thallous oxalate in P2₁/c, No. 14 was studied in r²SCAN+rVV10, where its unit cell volume equals 244.0 Å³, its number of atoms in the cell equals 16 and its volume per atom equals 15.25 Å³.
Within r²SCAN+rVV10, Pd₂Bi in C2/m, No. 12 is found to have a unit cell volume of 220.2 Å³ and a number of formula units Z of 4.
ZrIrPdAl in F-43m, No. 216 was studied in PBEsol, where its unit cell volume (16 atoms) equals 255.0 Å³.
gallium orthovanadate in Cmcm, No. 63 was studied in r²SCAN+U+rVV10, where its unit cell volume equals 271.4 Å³ and its number of formula units Z equals 4.